Computed values

- Ni₂Dy₃B₂N₃ in I4/mmm, (110) slab, no spin: r²SCAN work function 2.94 eV
- LaPdScTe₃ (lanthanum palladium scandium telluride) in P2₁/m: r2SCAN + SOC (remark: The undoped crystal's own electrons and holes change the coefficient by 10 μV/K or more up to 10²⁰ per cm³ at 300 K, up to 10²⁰ at 600 K and up to 10²⁰ at 900 K, and the second set's often at heavier doping and lower temperature too. Those values, of which some even have their sign reversed, hang on the overlap, and on giving electrons and holes the same relaxation time. r2SCAN can close a real gap. HSE06 gives these bands no gap) undoped Seebeck coefficient (third, 300 K) 9 μV/K, undoped Seebeck coefficient (third, 600 K) 8 μV/K, undoped Seebeck coefficient (third, 900 K) 6 μV/K
- Pd3BiTe in R3: r2SCAN with the coupling to phonons Sommerfeld coefficient γ in r2SCAN 8.62 mJ/(mol K²)
- Y-Pt-Au compound Y₂PtAu in Amm2: r²SCAN volume 22.9 Å³/atom
- RuCs₂I₂F₄ in C2/m: r2SCAN+rVV10 mean electron mass 9.00 m_e
- Tm-Ni-Sn compound Tm₂NiSn₆ in Cmmm: r²SCAN (remark: metallic, and in good metals electrons carry most of the heat) electronic thermal conductivity by Wiedemann Franz at 300 K 43 W/(m K), bulk over shear modulus 1.63, longitudinal sound speed 3.86 km/s, transverse sound speed 2.24 km/s, mean sound speed 2.49 km/s, Debye temperature 258 K, minimum lattice thermal conductivity 0.56 W/(m K)
- BeAg₂SnS₄ (beryllium silver tin sulfide) in I4̄: PET-OMat-S (machine-learned potential) lowest optical phonon at the zone centre (negative if imaginary) 37.74 cm⁻¹
- LiTlZrCl6 in P-31c: r2SCAN+rVV10 nearest neighbours (Zr–Cl) 2.48 Å, nearest neighbours (Li–Cl) 2.54 Å, nearest neighbours (Tl–Cl) 3.14 Å
- Sc₂MgIr₅B₂ (scandium magnesium iridium boride) in P4/mbm: r²SCAN volume 13.5 Å³/atom
- In3AlO6 in R-3: r²SCAN shear modulus 78 GPa, Young's modulus 205 GPa
- W-Fe-Pt compound WFePt₆ in P4/mmm: r²SCAN volume 15.0 Å³/atom
- Ti-Pt-Sn compound TiPt₆Sn in P4/mmm: r²SCAN logarithmic mean energy of the phonons that couple in r2SCAN 10.2 meV, product of λ and the phonons' mean square energy in r2SCAN 31 meV²
- RbLiNb₂Se₄ (rubidium lithium niobium selenide) in P3̄m1: r2SCAN+rVV10 energy of formation -1.20 eV/atom
- Dy3CuSnS7 in P63: r²SCAN hole mass (in the ab plane) 1.0 m_e, hole mass (along c) 2.7 m_e
- V2CSe2 in R-3m: r2SCAN+rVV10 wavelength (dip in reflectance) 400 nm, reflectance (dip in reflectance) 43 %
- Na₃VO₂(HIO₆)·5H₂O in P1̄: r2SCAN+rVV10 exfoliation energy without relaxing the layer 76.2 meV/Å², layer spacing in the crystal 7.82 Å, shortest contact between layers 1.71 Å
- ZrVTe₄ (zirconium vanadium telluride) in C2/m: r2SCAN+rVV10 quadrupole coupling size (V) 3.86 MHz, highest NQR line (V) 0.767 MHz
- NiAs-type ScTe, (101̄2) slab: r²SCAN surface energy 0.72 J/m2
- Mg₃MnSe₄ (magnesium manganese selenide) in Pmn2₁: r2SCAN+rVV10 distance to the next valence band of its spin 0.00 eV
- AgAuS₄ (silver gold sulfide) in P2/c, (010) slab, Ag-terminated, with 2 S beneath: r²SCAN tensile surface stress averaged over directions -0.4 N/m
- CaGe₄O₉ in C2, electrons as charge carriers: HSE06 + SOC highest power factor over relaxation time (300 K) 2.5 ×10¹⁰ W/(m K² s), highest power factor over relaxation time (600 K) 6.9 ×10¹⁰ W/(m K² s), highest power factor over relaxation time (900 K) 13 ×10¹⁰ W/(m K² s)
- Cs₃WF₆ (cesium tungsten fluoride) in P4/mnc: r2SCAN+U shifted to the HSE06 gap computed onset above band gap 2.09 eV, onset of direct absorption at 10 per μm 8.00 eV, direct absorption at 589 nm 0.00 per μm, efficiency of an ideal solar cell 0.5 μm thick by direct absorption 0.1 %
- MgYSiO₄F in C2/c: r2SCAN+rVV10 energy of formation -3.57 eV/atom
- Sc3Rh4In in R-3m: r²SCAN plasma frequency 2.18 eV, rms Fermi velocity 3.94 ×10⁵ m/s, resistivity times mean free path 43.9 ×10⁻¹⁶ Ω m², lowest plasma frequency 2.14 eV, highest plasma frequency 2.26 eV, resistivity times mean free path along best axis 42.3 ×10⁻¹⁶ Ω m²
- SrZn₃C₄O₁₂ in R32: r2SCAN shifted to the HSE06 gap refractive index at 589 nm (across c) 1.79, refractive index at 589 nm (along c) 1.60
- LiSi6N4 in Cc, start: r²SCAN: GW (G0W0 from r2SCAN) computed band gap 1.63 eV
- Y-Pt-Zn compound Y₂Pt₄Zn₅ in Fmmm: r²SCAN interband ε2 (0.5 eV) 93, interband ε2 (0.75 eV) 44, interband ε2 (1 eV) 29, interband ε2 (1.25 eV) 21, interband ε2 (1.5 eV) 25, interband ε2 (2 eV) 15
- C₂₂H₂₄O₂ in P1̄: r2SCAN + SOC r2SCAN gap with the coupling 2.38 eV
- Sr4SnBi in P4/mmm: r²SCAN resistivity times mean free path along worst axis 46.3 ×10⁻¹⁶ Ω m², spin polarisation of current 68 %
- Ba₂AuO₄ (barium gold oxide) in I4/mmm: r²SCAN states at Fermi level with spin-orbit coupling 0.09 per eV per atom
- RbCuZrSe3 in Cmcm: r2SCAN+rVV10 net moment 0.00 μB/atom
- GaGeTe3 in P-31m: ensemble Monte Carlo (on r2SCAN's valleys corrected by HSE06) maximum drift velocity of electrons 0.456 10⁷ cm/s, field at which electrons reach 90% of their maximum velocity 35 kV/cm, electron mobility along the field by Monte Carlo 150 cm²/(V s), mean velocity of electrons over their first 50 nm at 100 kV/cm 0.79 10⁷ cm/s